[SevenNet-0 (machine-learned potential)] CuNi2O3 in I4/mmm: unit cell volume (12 atoms) = 111.4 Å³, volume per atom = 9.287 Å³
[PET-MAD-S 1.6 (machine-learned potential)] B20 iron monosilicide: unit cell volume = 85.68 Å³, number of formula units Z = 4
[r2SCAN+rVV10] CuTeCl in Pm: unit cell volume = 151.5 Å³, number of formula units Z = 2
[r²SCAN] Y3Ir9Sn3Si2 in P-62m: volume of the unit cell (17 atoms) = 290.9 Å³